First-principles data

When In4GaSb5 in R3m is calculated with TM (remark: doubtful: the cell isn't fully relaxed), the volume of the unit cell (hexagonal axes, 30 atoms) is 996.9 Å³ and the volume per atom is 33.23 Å³.
We ran PBEsol on delta-WN in P-6m2, hexagonal and found that its volume of the unit cell is 20.11 Å³ and its number of atoms in the cell is 2.
When Ga2NP in P3m1, trigonal is calculated with PBEsol, the volume of the unit cell (Z = 3) is 185.8 Å³ and the volume per atom is 15.48 Å³.
When Al2Fe3Ge in C2/m, monoclinic is calculated with r2SCAN+rVV10, the volume of the unit cell (12 atoms) is 149.3 Å³ and the volume per atom is 12.44 Å³.
When Ca2Ga2Sn2O9 in Pbcn is calculated with r²SCAN, the volume of the unit cell is 759.6 Å³ and the number of atoms in the cell is 60.
When Hf2CH2 in P-3m1 is calculated with r²SCAN, the volume of the unit cell (5 atoms) is 50.80 Å³ and the volume per atom is 10.16 Å³.
When AlCoBa2 in R3m, rhombohedral is calculated with PBEsol, the volume of the unit cell (hexagonal axes, 12 atoms) is 402.7 Å³.
We ran PBEsol on MgCa2PAs in Cmc21, orthorhombic and found that its volume of the unit cell is 477.6 Å³ and its number of formula units Z is 4.